Calculated properties

According to r²SCAN, Pd4Cu3Au2 (No. 12) has a ΔE_hull of 23 meV atom⁻¹, a cohesive energy of the solid of 3.99 eV/atom, a Fermi-level density of states of 0.48 per eV per atom, a bare electronic specific heat coefficient γ of 10.08 mJ/(mol K²), a crystal density of 12.91 g/cm^3 and an E_form (SOC) of -0.112 eV/atom. At the r²SCAN level, Zn13Al2 (No. 166) shows a ΔE_hull of 89 meV atom⁻¹, a cohesive energy of the solid of 1.67 eV/atom, a Fermi-level density of states of 0.26 per eV per atom, a bare electronic specific heat coefficient γ of 9.2 mJ/(mol K²) and a crystal density of 6.03 g/cm^3. At the r²SCAN+rVV10 level, BaIrBi3 (No. 31) shows a ΔE_hull of 108 meV atom⁻¹, a cohesive energy of the solid of 3.89 eV/atom, a Fermi-level density of states of 0.58 per eV per atom, a bare electronic specific heat coefficient γ of 6.80 mJ/(mol K²), a crystal density of 10.6 g/cm^3 and an E_form (SOC) of -0.367 eV/atom. At the r²SCAN+U level, NaW7O17(PO4)2 (P1) shows a ΔE_hull of 0.0 meV atom⁻¹, a Fermi-level density of states of 0.08 per eV per atom, a bare electronic specific heat coefficient γ of 6.3 mJ/(mol K²), a crystal density of 6.23 g/cm^3 and an electronic density of states N(EF) with SO coupling of 0.08 per eV per atom.